In(001) [I4/mmm]/Ti(10-10) [P6_3/mmc] interface, fit 4 / r²SCAN+rVV10 / work of separation per unit area: 2.80 J/m2 / smallest cross-interface atomic separation: 2.73 angstrom / work function of In minus that of Ti: 0.195 eV
Mn2GeSe4 in I-42m / PBEsol / electron band mass: 0.80 mₑ
Yb5Au3 in I4/mcm / r2SCAN / Yb 5d contribution to N(EF) in states per eV per Yb atom: 0.56 / Yb 4f contribution to N(EF) in states per eV per Yb atom: 0.62 / Au 5d contribution to N(EF) in states per eV per Au atom: 0.056
strontium pyrotantalate (Sr2Ta2O7) in Fd-3m, holes / HSE06 + spin-orbit coupling / (PF/τ)_max (300 K): 16 ×10¹⁰ W/(m K² s) / (PF/τ)_max (600 K): 31 ×10¹⁰ W/(m K² s) / (PF/τ)_max (900 K): 36 ×10¹⁰ W/(m K² s)
La3AlO6 in Cmc21, Cl on O's site, site 4a at 0 0.45 0.69 / r²SCAN with HSE06 band edges (remark: further charges may be stable) / (+/−) level relative to the valence band maximum: 4.91 eV / (+/−) level's depth below the conduction band minimum: 0.89 eV
VWPd6 in P-6m2 / r2SCAN (remark: metallic, and in good metals electrons carry most of the heat) / B/G: 2.59 / compressional wave velocity: 5.08 km/s / shear sound velocity: 2.57 km/s / average speed of sound: 2.88 km/s / TD: 349 K / κ_min: 0.95 W/m-K
Li5BrCl4 in C2/m / r2SCAN / Br-site Vzz: -2.35 ×10²¹ V/m² / electric field gradient asymmetry η at the bromine nucleus: 0.34 / Br quadrupolar coupling magnitude: 17.6 MHz / highest pure quadrupole resonance frequency of bromine: 8.95 MHz
cuprous azide (CuN3) in I4_1/amd / r²SCAN+rVV10 (remark: has imaginary modes) / wavenumber of the most imaginary phonon mode: -138 cm⁻¹ / frequency of the highest phonon mode: 2203 cm⁻¹ / highest zone-center longitudinal optical phonon frequency: 2203 cm⁻¹
CoAs2 in Pnnm, (001) surface, ending in half a plane of CoAs2 over CoAs2 / r2SCAN / outward displacement of the outermost Co atoms relative to the slab centre: -0.11 angstrom / outward displacement of the outermost As atoms relative to the slab centre: -0.11 angstrom
Cu2CdSiTeS3 in Cm / r2SCAN / electron density-of-states effective mass: 0.21 mₑ / effective density of states at the conduction band edge at 300 K: 2.4e+18 cm^-3 / energy offset of the second conduction band from the first: 0.94 eV / valence-band hole effective mass: 0.92 mₑ / effective hole mass for density of states calculations: 2.3 mₑ / effective valence band density of states (300 K): 8.7e+19 cm^-3
CdGaAlSSe3 in P1, (001) plane strained biaxially by +2%, remaining dimensions unchanged / PBEsol / lowest optical phonon frequency at Γ (imaginary shown as negative): 63.97 cm⁻¹
InGaTeO6 in P-31c, evaluated at temperature T = 300 K / r2SCAN / median MFP of heat-carrying phonons: 69 nm / median vg of heat-carrying phonons: 3.3 km/s / median phonon scattering time for heat-carrying modes: 19 ps
(110) ZrTiBi surface in I4/mmm, outermost layer Ti, subsurface ZrBi and, on the other side, outermost layer ZrBi, subsurface Ti / r2SCAN / mean surface energy γ: 1.16 J/m2 / mean tensile surface stress τ (in-plane average): 1.5 N/m
zinc antimonate (ZnSb2O6) in P4_2/mnm, Zn self-interstitial, growth conditions giving the lowest defect formation energy / r²SCAN with HSE06 band edges (remark: further charges may be stable) / defect formation energy at the valence band maximum (q = +2): -3.22 eV / defect formation energy at the valence band maximum (q = 0): 2.18 eV
Ag2In2Se3S in Pc / MACE-MPA-0 (machine-learned potential) / VRH shear modulus G: 12.46 GPa / E_VRH: 34.00 GPa / maximum phonon frequency at Γ (simulation cell): 291.0 cm⁻¹ / ΔE_mix vs. Pna21 AgInS2 and Pna21 AgInSe2: 1.342 meV atom⁻¹ / Hill-averaged Poisson ratio: 0.364 / longitudinal acoustic velocity (polycrystalline average): 3.337 km/s
RuP3O9 in C2/c / r2SCAN / largest local spin moment inside an integration sphere: 0.62 Bohr magnetons / relative energy of the lowest-lying non-altermagnetic spin structure (lowest altermagnet taken as zero): -1.3 meV per magnetic atom
YOsSi in Pnma / Eliashberg theory (on r²SCAN's linear response, with PBEsol's spin-orbit correction) / Sommerfeld constant from r2SCAN with any spin-orbit coupling correction included: 12.71 mJ/(mol K²) / Tc (anisotropic Eliashberg, r2SCAN, any SOC correction included): 6.7 K / EPC constant λ: 0.78 / isotropic Eliashberg Tc: 6.2 K / superconducting gap variation across the Fermi surface (r2SCAN, SOC-corrected where applicable): 13 % / clean-limit London penetration depth (r2SCAN, with any spin-orbit correction): 99 nm
LaYBi in Fmmm / HISS / calculated VBM–CBM gap: 0.00 eV
SnF3 in Fm-3m / r2SCAN (remark: doubtful) / directionally averaged hole effective mass (harmonic mean): 1.235 mₑ
KLiHgGe in P21/m / r2SCAN / modulus of rigidity: 6 GPa / tensile modulus: 15 GPa
AuSbO4 in C2/c / r2SCAN / B/G: 1.70 / compressional wave velocity: 3.36 km/s / shear sound velocity: 1.93 km/s / average speed of sound: 2.14 km/s / TD: 250 K / κ_min: 0.62 W/m-K
Mo2FePt in P4/mmm / r2SCAN / logarithmic volume derivative of the magnetic moment: 2.85 / B: 239 GPa
La3Pd4In7 in C2/m / r2SCAN (remark: metallic, and in good metals electrons carry most of the heat) / B/G: 3.33 / compressional wave velocity: 3.70 km/s / shear sound velocity: 1.72 km/s / average speed of sound: 1.93 km/s / TD: 202 K / κ_min: 0.49 W/m-K
BaYAgTeSe2 in Cmcm / r²SCAN + spin-orbit coupling / intrinsic conductivity per unit relaxation time (σ/τ) at T = 600 K: 4.9e-05 ×10¹⁸ per Ω m s / intrinsic conductivity per unit relaxation time (σ/τ) at T = 900 K: 0.0040 ×10¹⁸ per Ω m s